Simulation summary

Y₂RhCu (space group P2₁/m) was studied in DFT (r2SCAN), where its unit cell volume equals 171.1 Å³ and its number of atoms in the cell equals 8.
Within DFT (r2SCAN), SrCaMgAl₇ (space group P4̄m2) is found to have a unit-cell volume (20 atoms) of 443.4 Å³.
Within DFT (r2SCAN), Nb₃AsTe₃ (space group P6₃/m) is found to have a cell volume V of 341.6 Å³ and a number of formula units Z of 2.
Rh2AgSi (space group P4/mmm) was studied in DFT (r2SCAN), where its volume of the unit cell equals 56.24 Å³ and its number of atoms in the cell equals 4.
ZnPbSn₄N₂ (space group P6̄m2) was studied in r2SCAN+rVV10, where its cell volume V (Z = 1) equals 163.3 Å³.
Within hybrid DFT (HSE06), SrLa2SnO6 (space group R-3) is found to have a unit cell volume (hexagonal axes) of 470.6 Å³ and a number of atoms in the cell of 30.
Within HSEsol, MgAuSeI (space group Pmc2₁) is found to have a volume of the conventional unit cell (Z = 2) of 254.6 Å³ and a volume per atom of 31.83 Å³.
KCa2Br5 (space group Immm) was studied in r2SCAN+rVV10, where its cell volume (Z = 2) equals 490.6 Å³.
Within DFT (PBE), Nb (space group Im-3m) is found to have a cell volume V (2 atoms) of 36.26 Å³.
Ag₃Cr(PO₄)₂ (space group C2/m) was studied in r2SCAN+U, where its unit cell volume (Z = 2) equals 332.1 Å³ and its volume per atom equals 11.86 Å³.
Within DFT (PBEsol), Rb₂MgZnF₆ (space group P4/mmm) is found to have a unit-cell volume of 136.1 Å³ and a number of formula units Z of 1.
Within DFT (PBE), ordered Na₀.₅Li₀.₅Si (space group C2/c) is found to have a cell volume of 416.1 Å³ and a number of atoms in the cell of 16.
Within DFT (PBEsol), Ba₄NaAgLi₂Te₄F₄ (space group I4̄2m) is found to have a volume of the conventional unit cell of 794.4 Å³ and a number of atoms in the cell of 32.
Within DFT (r2SCAN), Cu₂MnGeS₄ (space group Pmn2₁) is found to have a unit cell volume of 304.3 Å³ and a number of atoms in the cell of 16.
CrSiF₆ (space group P1̄) was studied in r2SCAN+U, where its cell volume (8 atoms) equals 93.92 Å³ and its volume per atom equals 11.74 Å³.
Within DFT (r2SCAN), CaRuO₄ (space group I4₁/amd) is found to have a unit-cell volume (24 atoms) of 353.5 Å³.
Within r2SCAN+rVV10, TlPt2Se3 (space group P-3m1) is found to have a volume of the conventional unit cell of 277.4 Å³ and a number of formula units Z of 2.
Within r2SCAN+U, LaCu₂O₄ (space group C2/c) is found to have a volume of the conventional unit cell of 337.7 Å³ and a number of atoms in the cell of 28.
Pb₂MgSSe₂ (space group Imm2) was studied in hybrid DFT (HSE06), where its unit-cell volume equals 306.2 Å³ and its number of formula units Z equals 2.
BaAg₂SiO₃Se (space group Cmm2) was studied in hybrid DFT (HSE06), where its unit cell volume equals 585.1 Å³, its number of formula units Z equals 4 and its volume per atom equals 18.28 Å³.
SnBi₂S₂Te₂ (space group R3m) was studied in DFT (LDA), where its volume of the conventional unit cell (hexagonal axes) equals 590.0 Å³ and its number of formula units Z equals 3.
Within r2SCAN+U, Ba₂CeSbO₆ (space group C2/m) is found to have a conventional cell volume of 318.8 Å³ and a number of formula units Z of 2.
Within CHGNet 0.3.0 (machine-learned potential), BeCe₂As₂Te (space group P6̄m2) (remark: doubtful: it relaxed to a cell whose proportions differ from the given one's by over 8%) is found to have a unit cell volume (6 atoms) of 184.0 Å³ and a volume per atom of 30.67 Å³.
Within DFT (r2SCAN), Ni2BC (space group Cc) is found to have a unit-cell volume (Z = 8) of 257.7 Å³.